DFT results

formula  symmetry  system  method  remark  result  lab value
La2NiO4  I4/mmm  -  PBEsol+DMFT  not the ground state  calculated band gap 0.8 eV  band gap 4.0 eV (K2NiF4 type)
Rb2WOCl5  I4mm  +1.5% uniaxial strain along [001], other dimensions held  r²SCAN  -  electronic density of states near the Fermi level (within about 0.2 eV) 0.447 states/eV per atom; total energy per atom referenced to zero strain 0.396 meV/atom; axial stress under uniaxial loading (tensile positive) 0.316 GPa  -
HfTi₂N₂ (hafnium titanium nitride)  Immm  (001) surface plane, half a plane of Hf termination above N  r²SCAN  -  work function Φ 2.7 eV  -
YTaN₂ (yttrium tantalum nitride)  P6₃/mmc  -  r²SCAN  -  real part of the dielectric function at 633 nm 14; imaginary part of the relative permittivity at 633 nm 19  -
sigma-Ta2Al  P42/mnm  +2.4% biaxial strain in the (001) plane, other dimensions held  r²SCAN  -  nearest-neighbor distance averaged over all atoms 2.699 angstrom; shortest bond length from Ta to its first coordination sphere 2.577 angstrom; maximum first-shell bond length around tantalum 3.372 angstrom  -
BaSn2O2(OH)2  P21/m  C on O's site, site 2e at 0.79 0.25 0.71, in equilibrium with the phases into which the crystal would decompose  r²SCAN+rVV10 with HSE06 band edges  -  defect formation energy E^f for a mid-gap Fermi level 2.47 eV  -
β-Ga₂O₃  -  Li–C defect pair (Liᵢ–C_O)  PBE0  -  binding energy Eb (positive = bound) for (C_O–Liᵢ) (q = +1) from C_O (q = 0) + Liᵢ (q = +1) 0.20 eV; binding energy Eb (positive = bound) for (C_O–Liᵢ) (q = -1) from C_O (q = -2) + Liᵢ (q = +1) 1.20 eV  -
Ta-Rh-Co-Ir compound Ta₃RhCo₄Ir₄  P2/m  -  r²SCAN  doubtful: the cells may be in different spin or electronic states, so their differences needn't come from the stated change  electronic density of states near the Fermi level (within about 0.4 eV) 0.611 states/eV per atom  -
Au₂HgSnSeTe₃  Cm  -  PBEsol  -  E_f -0.1 eV atom⁻¹  -
CaSr₄Se₃S₂  Cm  -  PBEsol  -  lowest optical phonon frequency at Γ (imaginary shown as negative) 80.56 cm^-1; mean electronic dielectric constant ε∞ 5.259; direction-averaged n(0) 2.293  -
MgCd₂Sn₂S₅ (magnesium cadmium tin sulfide)  R-3m  at the lattice parameters of MgCd₂Sn₂Se₅  PBEsol  -  elastic constant C33 77.80 GPa; elastic constant C44 7.08 GPa; VRH Poisson's ratio 0.390; longitudinal wave velocity of the polycrystalline aggregate 3.440 km s⁻¹; shear sound speed (polycrystalline) 1.459 km s⁻¹; Debye temperature from elastic constants 171.3 K  -
CaLa2PtO6  P21/c  -  r²SCAN  -  E_coh (SOC) 5.99 eV atom⁻¹  -
MnB₄ (manganese boride)  -  (010) slab, thickness t ≈ 11 Å  HSE06  -  electron spin polarization in an energy window around EF -12.56 %; maximum site-projected spin moment 2.212 μB  -
UAs2  P4/nmm  (101) surface, ending in As over As and U  r²SCAN  -  U magnetic moment (topmost sites, within atomic spheres) 2.14 μB  -
KYS₂ (potassium yttrium sulfide)  R-3m  absolute temperature 300 K  r²SCAN+rVV10  -  lattice thermal conductivity along the a axis 6.9 W/(m·K); phonon thermal conductivity along b 6.9 W/(m·K); lattice part of the thermal conductivity along c 3.5 W/(m·K)  -
ZnCo₃Ge₂ (zinc cobalt germanide)  P6/mmm  -  PBEsol  -  shear sound speed (polycrystalline) 3.188 km s⁻¹; Debye temperature from elastic constants 445.6 K  -
YMg2Ni  Cmcm  -  r²SCAN  -  elastic stiffness constant C11 82.6 GPa; elastic stiffness constant C12 53.6 GPa; elastic stiffness constant C13 54.3 GPa; elastic stiffness constant C22 94.4 GPa; elastic stiffness constant C23 33.4 GPa; elastic stiffness constant C33 90.0 GPa  -
RbLiTl₂Cl₈ (rubidium lithium thallium chloride)  R32  -  r²SCAN+rVV10  -  electron band mass 0.73 m0  -
Cu-Au-Zn compound CuAuZn₅  Imma  -  r²SCAN  -  E_f -0.1 eV atom⁻¹  -
Mg-In-Ga compound Mg₃In₂Ga₂  C2/m  -  r²SCAN  -  Ga quadrupolar coupling constant CQ (absolute value) 17.7 MHz; frequency of the uppermost Ga NQR line 9.72 MHz  -
Ba₃Zr₂MoO₉ (barium zirconium molybdenum oxide)  C2/m  (100) surface plane, half a plane of O termination above BaZrO, from the bulk band edges  r²SCAN+U  -  conduction band minimum below the vacuum level 3.9 eV  -
a-Ge₁₃Se₄₇Si₁₈Te₂₂  -  -  r²SCAN+rVV10  a learned potential made the glass; this method failed its lab check; its conductivities tend to be low  Allen-Feldman thermal conductivity at 100 K 0.123 W/(m·K); Allen-Feldman thermal conductivity at 150 K 0.131 W/(m·K); Allen-Feldman thermal conductivity at 200 K 0.135 W/(m·K); Allen-Feldman thermal conductivity at 250 K 0.137 W/(m·K); Allen-Feldman thermal conductivity at 400 K 0.140 W/(m·K); Allen-Feldman thermal conductivity at 500 K 0.141 W/(m·K)  -
W-Mo-Cr compound W₆Mo₃Cr  P2₁/m  -  r²SCAN  -  mean atomic volume 15 Å3/atom  -
SrInAlTe4  P4/nbm  electrons  r²SCAN with spin–orbit coupling  The undoped crystal's own electrons and holes change the coefficient by 10 μV/K or more up to 10¹⁸ per cm³ at 900 K, and the second set's often at heavier doping and lower temperature too. Those values hang on the gap, and on giving electrons and holes the same relaxation time. r2SCAN usually makes a gap too narrow. HSE06 gives these bands a gap of 1.27 eV  peak relaxation-time-normalized power factor at 300 K 5.1 ×10¹⁰ W/(m K² s); peak relaxation-time-normalized power factor at 600 K 17 ×10¹⁰ W/(m K² s); peak relaxation-time-normalized power factor at 900 K 30 ×10¹⁰ W/(m K² s)  -